r2SCAN+rVV10 predicts that Mg₂CdTe₃ [Cc] has a lattice thermal conductivity along a at 300 K by the Boltzmann equation in r2SCAN of 4.63 W/(m K), a lattice thermal conductivity along b at 300 K by the Boltzmann equation in r2SCAN of 4.28 W/(m K), a lattice thermal conductivity along c at 300 K by the Boltzmann equation in r2SCAN of 4.71 W/(m K), a free path beyond which half of the heat is carried at 300 K by the Boltzmann equation in r2SCAN of 162.7 nm, a mean lattice thermal conductivity with one isotope of each element at 300 K by the Boltzmann equation in r2SCAN of 4.56 W/(m K) and a share of the heat-carrying phonons' scattering that is by four-phonon collisions at 300 K by the Boltzmann equation in r2SCAN of 18.5 %.